Calculations on ZrGe11N16 (Pm) with r2SCANh yield a volume of the conventional unit cell of 353.1 Å³, a number of atoms in the cell of 28 and a volume per atom of 12.61 Å³.
Calculations on Co$_{2}$Pt$_{2}$Rh$_{3}$ (Cm, #8) with DFT (PBEsol) yield a volume of the conventional unit cell of 185.7 Å³ and a number of atoms in the cell of 14.
Calculations on Co3Ni5 (Pmm2) with hybrid DFT (HSE06) yield a volume of the conventional unit cell (Z = 1) of 92.87 Å³ and a volume per atom of 11.61 Å³.
With DFT (r2SCAN), we obtain for TaWMo$_{2}$ (Imm2, #44) a volume of the conventional unit cell of 129.6 Å³ and a number of atoms in the cell of 8.
With DFT (PBEsol), we obtain for NaSi$_{2}$N$_{3}$ (Cmc2$_{1}$, #36) a volume of the conventional unit cell of 254.3 Å³ and a number of formula units Z of 4.
Calculations on CaBr$_{4}$ (P$\bar{1}$, #2) with DFT (r2SCAN) yield a volume of the conventional unit cell (Z = 2) of 319.7 Å³.
Calculations on rutile SnO$_{2}$ (P4$_{2}$/mnm, #136) with PET-OMat-S (machine-learned potential) yield a volume of the conventional unit cell of 75.76 Å³ and a number of atoms in the cell of 6.
Calculations on Sr (Im$\bar{3}$m, #229) with DFT (r2SCAN) yield a volume of the conventional unit cell of 111.1 Å³, a number of atoms in the cell of 2 and a volume per atom of 55.55 Å³.